DFT results

Pd4Cu3Sb (palladium copper antimonide) (Pmma), (221) slab
functional: r2SCAN+rVV10
surface energy: 1.64 J/m2

Cu2ZrTe3 (copper zirconium telluride) (C2/m), (20-1) slab, terminated by Te over Te and Zr
functional: r2SCAN+rVV10
surface energy: 0.33 J/m2

Gd2ZrO5 (gadolinium zirconium oxide) (P2_1/c), (013) slab
functional: r2SCAN meta-GGA
surface energy: 1.06 J/m2

La11LuGa20O48 (lanthanum lutetium gallium oxide) (F222), (110) slab
functional: r2SCAN meta-GGA
remark: perhaps lowered by a distortion
surface energy: 1.57 J/m2

C7H3AgN2O6 (P2_1/c), (001) slab, terminated by O over Ag
functional: r2SCAN+rVV10
surface energy: 0.39 J/m2

zinc-blende HgS, (110) slab, terminated by a half layer of HgS over HgS
functional: r2SCAN+rVV10
surface energy: 0.42 J/m2

Zr-Rh-Pd-Al compound Zr3RhPd2Al3 (P-62m), (10-10) slab, 12.4 Å film
functional: BEEF-vdW
remark: doubtful: it includes the strain energy of another functional's geometry
surface energy: 1.90 J/m2

FeAl2O4 (iron aluminum oxide) (Fd-3m), (100) slab
functional: r2SCAN meta-GGA
remark: may be polar
surface energy: 1.49 J/m2